[r²SCAN] W2Mo (space group I4/mmm) (remark: without LO-TO splitting): highest phonon wavenumber at q = 0 (without LO–TO splitting) = 256 cm^-1
[r²SCAN+rVV10] AgYOS (space group P4/nmm) (remark: without LO-TO splitting): highest phonon wavenumber at q = 0 (without LO–TO splitting) = 529 cm^-1